r2SCAN run on Sr3Ga2Si2 [Immm] finished: net magnetic moment = 0.00 μB/formula unit
r2SCAN run on Be17Ni2 [R-3m, no. 166] finished: magnetic moment per formula unit = 0.00 μB
r2SCAN+rVV10 run on InLu3Te5 [Pm, no. 6] finished: total spin moment = 0.00 μB/formula unit
r2SCAN run on InCd2Au4 [I4/mmm, no. 139] finished: magnetic moment per formula unit = 0.00 μB
HSE06 run on Ba2AgNiSb2 [P-6m2] finished: magnetic moment = 0.05 μB per formula unit
r2SCAN run on Fe4Be21B3 [R-3m] (remark: the magnetic order is undecided) finished: magnetic moment = 1.77 μB/formula unit
r2SCAN+rVV10 run on dolomite-type SrSnB2O6 finished: net moment = 0.00 μB per formula unit
r2SCAN run on NiCo [P-3m1, no. 164] finished: net moment = 2.55 μB/formula unit
PBEsol+SOC run on PrSCl [P4/nmm, no. 129] (remark: another spin order may be lower) finished: total spin moment per formula unit = 1.95 μB
PBE0 run on SnF2 [Fm-3m, no. 225] finished: total spin moment per formula unit = 0.00 μB
r2SCAN+rVV10 run on Mn3PtO12H8 [P-1, no. 2] finished: total magnetic moment = 0.00 μB per formula unit
r2SCAN run on Sc4Sr3O9 [R3, no. 146] finished: total spin moment = 0.00 μB/formula unit
r2SCAN+rVV10 run on NpK2Br2Cl4 [C2/m, no. 12] finished: magnetic moment = 3.00 μB per formula unit
PBE+U run on Mn5Li3Na4O12 [C2/m, no. 12] (remark: another spin order may be lower) finished: magnetic moment = 18.0 μB/formula unit
mBJ run on defect chalcopyrite Ga2MnSe4 (remark: other calculations of this phase find no net moment) finished: total magnetic moment per formula unit = 5.00 μB
r2SCAN+U run on FeMgCuO3 [Cm, no. 8] finished: magnetic moment per formula unit = 0.00 μB
r2SCAN+U+rVV10 run on Mg2MnSnO6 [P-1] (remark: the magnetic order is undecided) finished: magnetic moment = 0.00 μB per formula unit
r2SCAN run on NiRh4Ga3 [Pmmm] finished: net moment = 1.70 μB/formula unit
RPBE run on triclinic WCuO4 (remark: it relaxed far from the starting structure; in its own antiferromagnetic order) finished: magnetic moment = 0.00 μB per formula unit
r2SCAN run on FeCo2 [P4/mmm] finished: total magnetic moment per formula unit = 6.6 μB
r2SCAN run on Re5In3Rb2O20 [I-4, no. 82] finished: magnetic moment per formula unit = 0.00 μB
r2SCAN run on Sr2Nb2O7 [Ima2] finished: total spin moment per formula unit = 0.00 μB
PBE0 run on ScRb3F6 [Fm-3m, no. 225] finished: net magnetic moment = 0.00 μB/formula unit
r2SCAN run on HfTi5Al3 [P-6m2] finished: magnetic moment per formula unit = 0.00 μB